Calculated properties

Q: What does DFT-r2SCAN give for La2Mg3Cu2Al (Cm, No. 8)?
A: The colour CIELAB (L*) is 85, the colour CIELAB (a*) is -2, the colour CIELAB (b*) is 0.00 and the colour CIELAB (C*) is 2.

Task: estimate the DFT-r2SCAN result for Ca3Pd2Ge4 (C2/m, No. 12).
Answer: colour CIELAB (L*) 73, colour CIELAB (a*) 5, colour CIELAB (b*) -2 and colour CIELAB (C*) 5

Task: estimate the DFT-r2SCAN result for V2MoCr3 (Cmmm).
Answer: colour CIELAB (L*) 81, colour CIELAB (a*) -2, colour CIELAB (b*) -1 and colour CIELAB (C*) 2

Q: What does DFT-r2SCAN give for Cr3AlB4 (Pmmm, No. 47)?
A: The colour CIELAB (L*) is 76, the colour CIELAB (a*) is -2, the colour CIELAB (b*) is 5 and the colour CIELAB (C*) is 6.